DFT results

barium rhodium germanide Ba3Rh4Ge4 [No. 217] by DFT (r2SCAN) -> colour parameter L* 72, CIE 1976 a* coordinate -2, CIE b* 0.00, CIELAB chroma C* 2
zirconium nickel zinc germanide ZrNi4Zn2Ge [No. 123] by DFT (r2SCAN) -> enthalpy of formation -0.27 eV atom⁻¹